Task: estimate the r²SCAN result for the (001) surface of CePd2As2 (cerium palladium arsenide) (space group I4/mmm, No. 139) (terminated by a half-occupied layer of Pd, with As beneath).
Answer: electron work function 4.36 eV

Task: estimate the r²SCAN+rVV10 shifted to the HSE06 gap result for K4PdAs2S8 (space group P-1, No. 2).
Answer: long-wavelength index of refraction 2.14, high-frequency dielectric constant 4.58, optical constant n at 589 nm 2.25, birefringence in the long-wavelength limit 0.210, birefringence (λ = 589 nm) 0.260 and energy at which direct absorption first reaches 1 per micrometre 2.96 eV

Q: What does DD-RSH-CAM give for K on Ba's site in Ba2HfSe2S2 (space group I4/mmm) (remark: further charges may be stable)?
A: The ε(0/-1) − E_v is 0.24 eV and the E_c − ε(0/-1) is 1.49 eV.

Task: estimate the Hartree-Fock result for SrGaAlTe4 (strontium gallium aluminum telluride) (space group P4/nbm, No. 125).
Answer: V/N 38.4 Å³ per atom

Task: estimate the r²SCAN result for YBi7Ti6O24 (yttrium bismuth titanium oxide) (space group P1, No. 1).
Answer: calculated energy band gap 2.63 eV

Task: estimate the r²SCAN result for the Hf-Ti-In compound Hf3Ti2In4 (space group C2/m, No. 12) (remark: metallic, and in good metals electrons carry most of the heat).
Answer: B/G 2.28, longitudinal speed of sound 4.09 km s⁻¹, transverse speed of sound 2.15 km s⁻¹, mean acoustic wave velocity 2.40 km s⁻¹, Debye temperature θ_D 261 K and minimum phonon thermal conductivity 0.62 W m-1 K-1

Q: What does r²SCAN give for Ti6NiP2 (titanium nickel phosphide) (space group P-62m, No. 189)?
A: The bulk resistivity times mean free path along the axis where the product is largest is 31.2 ×10⁻¹⁶ Ω m².

Task: estimate the rSCAN result for the Ta-Mo-W compound TaMoW2 (space group Fm-3m, No. 225).
Answer: V/N 16.2 Å³ per atom

Q: What does PBEsol give for Mg2Bi2S4BrCl (space group Cm, No. 8) (remark: without LO-TO splitting)?
A: The highest phonon wavenumber at q = 0 (without LO–TO splitting) is 349 1/cm.

Task: estimate the r²SCAN result for the Co-Ni-Pt compound CoNiPt2 (space group P4/mmm, No. 123).
Answer: volume dependence of the magnetic moment, ∂ln m/∂ln V 0.36 and bulk modulus 226 GPa

Task: estimate the r²SCAN and r²SCAN+rVV10 result for Ba3Al2S6 (barium aluminum sulfide) (space group C2/c, No. 15).
Answer: high-frequency dielectric constant 4.45, ε_ion 6.72, refractive index 2.11, birefringence magnitude 0.067, reflectance in the transparent region below the gap 0.127 and electronic polarisability 37.5 Å³ per formula unit

Task: estimate the r²SCAN+rVV10 with HSE06 band edges result for Cr(110) on Ca-ended CaZrO3(010) (orthorhombic perovskite structure).
Answer: n-type barrier height 1.55 eV

Task: estimate the r²SCAN result for Ag4SiO4 (space group P4_2/n, No. 86).
Answer: magnitude of C_Q(O) 3.32 MHz and highest zero-field quadrupole resonance frequency of the O nuclei 0.919 MHz

Q: What does HSE06 give for the C 1s core level of MgB2C2 (space group Cmce)?
A: The E_B measured from E_VBM is 280.90 eV.

Q: What does PBEsol+DMFT give for VSn (space group P6/mmm)?
A: The largest screened d-shell local moment in the paramagnetic phase is 0.481 μB, the max. d-shell μ_inst is 1.982 μB and the m*/m_band is 1.561.

Task: estimate the r²SCAN result for Ho2Cr2C3 (holmium chromium carbide) (space group C2/m, No. 12).
Answer: maximum sphere-projected spin moment m_s without 4f moments 0.75 μB

Task: estimate the r²SCAN with HSE06 band edges result for O on P's site in Mg3Si6P8 (space group P4332) (site 24e at 0.11 0.14 0.38).
Answer: zero-phonon line (ZPL) for hole capture at q = -1 1.44 eV, reorganisation energy λ for hole capture by a centre of charge -1 0.80 eV, avg. phonon energy (h⁺ capture at q = -1) 23 meV, lower limit of the Huang-Rhys parameter for hole capture at q = -1 35.2, classical barrier ΔE_b for non-radiative hole capture in the -1 charge state 0.13 eV and emission maximum assuming radiative hole capture by a center of charge -1 0.64 eV

Task: estimate the r²SCAN+rVV10 result for UHTeBr (space group R3m, No. 160).
Answer: U spin moment magnitude (with SOC) 1.65 μB, Te spin moment magnitude (with SOC) 0.16 μB and total m_s (with SOC) 1.91 μB per formula unit

Task: estimate the r²SCAN result for CsRbHCl (space group R3m, No. 160).
Answer: formation energy from the elements -1.24 eV/atom

Q: What does r²SCAN give for ruarsite (RuAsS) (space group P21/c)?
A: The 11 component of the elastic stiffness tensor in Voigt notation is 325 GPa, the 12 component of the elastic stiffness tensor in Voigt notation is 75.7 GPa, the 13 component of the elastic stiffness tensor in Voigt notation is 81.5 GPa, the 22 component of the elastic stiffness tensor in Voigt notation is 386 GPa, the 23 component of the elastic stiffness tensor in Voigt notation is 66.3 GPa and the 33 component of the elastic stiffness tensor in Voigt notation is 335 GPa.

Q: What does r²SCAN give for Ca2NdBiO6 (calcium neodymium bismuth oxide) (space group R3, No. 146)?
A: The effective mass of holes in the a–b plane is 7.3 m0 and the c-axis hole effective mass is 6.5 m0.

Q: What does r²SCAN give for Na4In3AlSe8 (sodium indium aluminum selenide) (space group R-3m, No. 166)?
A: The V/N is 23.4 Å³ per atom.

Q: What does RS-DDH give for S substituting for O (site 6 of 6) in Pb3Ti2SnO9 (space group Pmm2) (1 in 18)?
A: The calculated largest energy gap near the Fermi level is 2.606 eV and the calculated ε(lowest unoccupied) − ε(highest occupied) is 2.606 eV.

Q: What does r²SCAN+U give for SrFeIrO5 (strontium iron iridium oxide) (space group P-1, No. 2)?
A: The phonon band center is 346 1/cm, the Debye temperature from the mean lattice vibrational frequency is 665 K, the widest gap in the phonon density of states is 0 1/cm, the E_ZPE is 64.4 meV/atom and the specific heat c_v at 298 K is 0.371 J/g·K.